Simulation summary

PbMg(CO$_3$)$_2$ in R$\bar{3}$c by r²SCAN → net spin moment 0.00 μB/atom
LiMgAgSn in F$\bar{4}$3m by LDA → formation energy from the elements -0.32 eV/atom
BaMg$_2$Sb$_2$ in P$\bar{3}$m1, same cell size and shape as BaMg$_2$Bi$_2$ by PBEsol → average nearest-neighbour interatomic distance 3.051 Å, average distance from the Sb site to its 4 nearest neighbors 2.936 Å
calcium cyanamide in Cmc2$_1$ by r²SCAN → formation energy from the elements -0.73 eV/atom [measured: CaCN2 (R-3m): formation enthalpy = -85 kcal/mol (298 K)]